Simulation summary

| Crystal | Symmetry | System | Functional | Remark | Result |
|---|---|---|---|---|---|
| orthorhombic Pd3Pb2Te2 | Pmmn | - | r2SCAN | - | average Pd Bader charge -0.32 e; average Pb Bader charge 0.66 e; average Te Bader charge -0.18 e |
| tetragonal UNi2As2 | P4/nmm | neutral vacancy on the U sublattice (V_U), uranium-rich environment | r2SCAN | - | formation energy E_f 2.9 eV |
| orthorhombic Ca2FeOsO6 | Pca21 | - | r2SCAN+U | - | formation energy from the elements -2.3 eV atom⁻¹ |
| orthorhombic Pd2InSn2 | Pmmn | - | r2SCAN | - | ρλ along the worst axis 22.9 ×10⁻¹⁶ Ω m² |
| monoclinic Sc4SiTe2Se | P2/m | - | r2SCAN | - | B0 74 GPa |
| KCa4(BO3)3 | Ama2 | interstitial O | r2SCAN with HSE06 band edges | further charges may be stable | zero-phonon line (ZPL) for electron capture at q = 0 4.02 eV; structural relaxation energy after a defect of charge 0 captures an electron 4.49 eV |
| tetragonal GdMoO4 | I41/amd | - | r2SCAN+U | - | Curie–Weiss θ -13 K |
| orthorhombic CaIrIn2 | Cmcm | - | optB88-vdW | doubtful: it includes the strain energy of another functional's geometry | formation energy from the elements -0.5 eV atom⁻¹ |
| cubic TiCoRhSn | F-43m | - | r2SCAN | - | average QTAIM atomic volume of Ti 9.9 Å3; average QTAIM atomic volume of Co 13.7 Å3; average QTAIM atomic volume of Rh 19.3 Å3; average QTAIM atomic volume of Sn 17.2 Å3 |
| trigonal PbCrNbO6 | P-31c | - | r2SCAN+U | - | electron effective mass 1.50 m₀ |
| interface of CdTe with Cd0.875Mg0.125Se0.125Te0.875 (substrate: CdTe(001)) | - | - | HSE06 with spin–orbit coupling | - | conduction band offset Ec(Cd0.875Mg0.125Se0.125Te0.875) − Ec(CdTe) -0.040 eV; valence band offset Ev(CdTe) − Ev(Cd0.875Mg0.125Se0.125Te0.875) 0.091 eV; computed band gap of CdTe 1.266 eV; computed band gap of Cd0.875Mg0.125Se0.125Te0.875 1.318 eV |
| hexagonal Zr3NiAu2Zn3 | P-62m | - | r2SCAN | - | ħω_p (intraband, unscreened) 3.16 eV; smallest principal Drude plasma energy ħω_p 1.84 eV; lowest volume plasmon energy Ep 14.29 eV; quasi-static Q_LSPR (−ε1/ε2) at 633 nm 0.08; αs (opaque sample) 42 %; luminous transmittance T_lum for a 10 nm thin film 21 % |
| Cs2TeCl6 (100) (Fm-3m) covered by ZrN (100) (Fm-3m) | - | - | r2SCAN+rVV10 | - | shortest distance across the interface 2.52 Å; interface dipole Δ -1.61 eV |
| trigonal Ba3Cu2RuO9 | P-3m1 | calculated at 300 K | r2SCAN | metallic, and in good metals electrons carry most of the heat; the lattice part leaves out scattering by electrons, so may be too high | a-axis lattice thermal conductivity 2.1 W m⁻¹ K⁻¹; κ_lat (b axis) 2.1 W m⁻¹ K⁻¹; κL,c 2.0 W m⁻¹ K⁻¹ |
| ZrO2 (111) (Fm-3m) covered by LaSb (100) (Fm-3m) | - | - | r2SCAN+rVV10 | this method failed a lab check: work of separation | interfacial work of separation 0.82 J m⁻² |
| orthorhombic FeMn3B2 | Fmm2 | +1% (001) biaxial strain | rMS-RPBEl | - | mean atomic volume 9 Å³/atom |
| film of Pt (111) (Fm-3m) on MoSe2 (0001) (P63/mmc) | - | - | r2SCAN+rVV10 with HSE06 band edges | this method failed a lab check: a barrier's change between two metals on one substrate | electron injection barrier 0.774 eV; hole injection barrier 0.628 eV |
| cubic LiVRhTl | F-43m | - | RPA@r2SCAN | doubtful: it includes the strain energy of another functional's geometry | formation energy from the elements -0.1 eV atom⁻¹ |
| Rb2Mo3O9(SeO3) | P63 | (10-10) surface, ending in half a plane of O over half a plane of O and O, from the bulk band edges | r2SCAN | - | surface electron affinity χ 4.5 eV |
| orthorhombic SrMgO2 | Pnma | - | r2SCAN | - | r.m.s. amplitude of vibration of oxygen parallel to the a axis at 298 K 0.091 Å; root-mean-square displacement of oxygen atoms along b at 298 K 0.080 Å; 298 K rms displacement ⟨u_c²⟩^(1/2) of oxygen atoms 0.082 Å |
| orthorhombic TiMo3B4 | Amm2 | - | r2SCAN | - | average QTAIM atomic volume of Ti 8.5 Å3; average QTAIM atomic volume of Mo 13.1 Å3; average QTAIM atomic volume of B 8.6 Å3 |
| cubic La6FeSn2 | Fm-3m | - | r2SCAN | metallic, and in good metals electrons carry most of the heat | B/G ratio 1.85; longitudinal sound velocity vL 3.21 km/s; shear wave velocity 1.80 km/s; Debye-averaged speed of sound 2.00 km/s; TD 190 K; κph,min 0.39 W m⁻¹ K⁻¹ |
| rhombohedral Pr2Fe17N3 | R-3m | - | r2SCAN | - | net non-4f magnetic moment 44.92 μB per formula unit; magnetisation excluding the 4f contribution 1.84 T; Fermi-level spin polarization in percent (4f moments excluded) -1 |
| monoclinic CdAl4As4S | Cm | (010)-oriented surface | r2SCAN | - | VBM depth below vacuum 5.7 eV |
| monoclinic SbAtBr2 | C2/m | - | r2SCAN+rVV10 | - | distance to the convex hull 24 meV atom⁻¹; D_calc 5.45 g/cc; formation energy E_f calculated with spin–orbit coupling (SOC) -0.469 eV atom⁻¹ |
| tetragonal V4Mo5Cr | P4/mmm | - | r2SCAN | metallic, and in good metals electrons carry most of the heat | B/G ratio 3.05; longitudinal sound velocity vL 6.39 km/s; shear wave velocity 3.05 km/s; Debye-averaged speed of sound 3.43 km/s; TD 423 K; κph,min 1.2 W m⁻¹ K⁻¹ |
| rhombohedral Rb4BiNp3S8 | R-3m | - | r2SCAN+rVV10 | - | site-projected magnetic moment of Np 3.67 μ_B |
| BiI3 (01-12) (R-3) covered by AgInSe2 (101) (I-42d) | - | - | r2SCAN+rVV10 | - | interfacial work of separation 0.31 J m⁻²; shortest distance across the interface 2.71 Å |
| Mg4HfAg5 | P4/mmm | - | r2SCAN | - | site-projected magnetic moment of Hf 0.37 μ_B |
| orthorhombic Mg3HgS2Se2 | Pmm2 | - | HSE06 | - | formation energy from the elements -1.2 eV atom⁻¹ |
| orthorhombic Tm2Te5 | Cmcm | - | r2SCAN+rVV10 | - | width of the hyperbolic frequency range 1.80 eV; mean interband ε″ (800–2500 nm) 11 |
| hexagonal AlHf4N3 | P63/mmc | - | r2SCAN | - | dNN(Hf–N) 2.22 Å; dNN(Al–Hf) 2.93 Å |